First-principles data

When F6 Fr2 Np1 [#164] is calculated with r2SCAN, the magnetic moment per formula unit is 0.00 μB.
We ran r2SCAN on D019 WIr3 and found that its total magnetic moment is 0.00 μB per formula unit.
When Co5PtCu [I4mm] is calculated with HSE06 (remark: doubtful: the cell isn't fully relaxed; another spin order may be lower), the magnetic moment per formula unit is 10.21 μB.
We ran r2SCAN on Ca1 In2 [#194] and found that its magnetic moment is 0.00 μB/formula unit.
We ran r2SCAN on Co1 Fe6 [#166] and found that its net moment is 17.18 μB/formula unit.
When Cr1 Se6 Zr3 [#148] is calculated with PBEsol (remark: another spin order may be lower), the magnetic moment per formula unit is 2.86 μB.
When Cs2MoOCl5 [I4mm] is calculated with PBEsol+U (remark: another spin order may be lower), the total magnetic moment per formula unit is 1.00 μB.
We ran r2SCAN on La4Mg7Ge6 [C2/m] and found that its total spin moment is 0.99 μB per formula unit.